[r2SCAN meta-GGA] Sc2Ti2Sb2N in I4/mmm, no. 139: largest spin moment within a sphere = 0.60 μB
[r2SCAN meta-GGA] CaMn2C2 in Fddd, no. 70: largest spin moment within a sphere = 2.10 μB, best other order less best altermagnet = -188 meV per magnetic atom
[r2SCAN+U] Ti3O5 in P1: largest spin moment within a sphere = 0.65 μB
[r2SCAN+rVV10] C6H6MnN4S2 in P21/c, no. 14: largest spin moment within a sphere = 4.06 μB, best other order less best altermagnet = -9.2 meV per magnetic atom
[r2SCAN+rVV10] Tl2PbNpS4 in P2/m, no. 10: largest spin moment within a sphere = 2.96 μB
[r2SCAN meta-GGA] Gd4Hf3O12 in P-1, no. 2: largest spin moment within a sphere = 6.84 μB
[r2SCAN meta-GGA] La2MnNiGe4 in Amm2, no. 38: largest spin moment within a sphere = 3.49 μB
[r2SCAN meta-GGA] Sc4Mg3Pt in P4/mmm, no. 123: largest spin moment within a sphere = 0.25 μB
[r2SCAN+U] AlCrF6 in P-31c, no. 163: largest spin moment within a sphere = 2.42 μB, mean spin splitting in the top 1 eV of filled states = 0.009 eV, mean spin splitting in the bottom 1 eV of empty states = 0.002 eV, best other order less best altermagnet = 0.1 meV per magnetic atom
[r2SCAN meta-GGA] MnPd6Cu in Fm-3m, no. 225: largest spin moment within a sphere = 4.20 μB
[r2SCAN+U] BaCoP2O7 in P-1, no. 2: largest spin moment within a sphere = 2.59 μB
[r2SCAN meta-GGA] BaGd2O4 in Fd-3m: largest spin moment within a sphere = 6.86 μB, mean spin splitting in the top 1 eV of filled states = 0.039 eV, mean spin splitting in the bottom 1 eV of empty states = 0.024 eV, best other order less best altermagnet = 0.0 meV per magnetic atom
[r2SCAN+rVV10] CsAuPuSe3 in Cmcm: largest spin moment within a sphere = 4.32 μB
[r2SCAN meta-GGA] La3NiGaS7 in P63, no. 173: largest spin moment within a sphere = 1.40 μB, mean spin splitting in the top 1 eV of filled states = 0.018 eV, mean spin splitting in the bottom 1 eV of empty states = 0.007 eV, best other order less best altermagnet = 0.1 meV per magnetic atom
[r2SCAN+rVV10] CeHBr2 in R3m, no. 160: largest spin moment within a sphere = 0.93 μB
[r2SCAN meta-GGA] Cs2AmO4 in I4/mmm, no. 139: largest spin moment within a sphere = 2.89 μB
[r2SCAN+U] Rb2NpI4Br2 in C2/m: largest spin moment within a sphere = 3.04 μB
[r2SCAN+rVV10] Rb3FeS3 in P21/c, no. 14: largest spin moment within a sphere = 3.50 μB, best other order less best altermagnet = -147 meV per magnetic atom
[r2SCAN+U+rVV10] RbKFe2I8 in C2/m: largest spin moment within a sphere = 3.83 μB
[r2SCAN meta-GGA] FePd5Se in P4/mmm, no. 123: largest spin moment within a sphere = 3.64 μB
[r2SCAN+rVV10] PbCeAuTe3 in P21/m, no. 11: largest spin moment within a sphere = 1.05 μB
[r2SCAN meta-GGA] Sc3Si in Pnma, no. 62: largest spin moment within a sphere = 0.34 μB, best other order less best altermagnet = -26 meV per magnetic atom
[r2SCAN meta-GGA] CoFe2Se4 in C2/m, no. 12: largest spin moment within a sphere = 2.92 μB
[r2SCAN meta-GGA] GdAgSi in P-62m, no. 189: largest spin moment within a sphere = 7.09 μB
[r2SCAN+U] LiTiMoO4 in Cmcm, no. 63: largest spin moment within a sphere = 1.72 μB, best other order less best altermagnet = -1.4 meV per magnetic atom
[r2SCAN meta-GGA] Na2LaNpS4 in P2/m, no. 10: largest spin moment within a sphere = 3.67 μB
[r2SCAN+U] NaNi(SO4)F·2H2O in P21/m, no. 11: largest spin moment within a sphere = 1.73 μB, mean spin splitting in the top 1 eV of filled states = 0.015 eV, mean spin splitting in the bottom 1 eV of empty states = 0.003 eV, best other order less best altermagnet = -0.1 meV per magnetic atom
[r2SCAN meta-GGA] Eu2VO4(SO4) in I-4m2: largest spin moment within a sphere = 6.40 μB
[r2SCAN+U] Mn3Nb6O11 in P-3m1, no. 164: largest spin moment within a sphere = 4.21 μB
[r2SCAN meta-GGA] MnIr2Pt in P4/mmm, no. 123: largest spin moment within a sphere = 3.70 μB
[r2SCAN+U] Sr3Cu2RuO9 in P-3m1, no. 164: largest spin moment within a sphere = 1.05 μB
[r2SCAN+U] ZnCoAs2O7 in P21/c: largest spin moment within a sphere = 2.57 μB, best other order less best altermagnet = -0.3 meV per magnetic atom